- trigonal Mg₄S₃Br₂ (P-3m1): r2SCAN+rVV10 formation energy -1.7 eV/atom
- trigonal WSiC₂ (P3m1): MACE-MPA-0 (machine-learned potential) (remark: without LO-TO splitting) highest zone-center phonon frequency 653 cm-1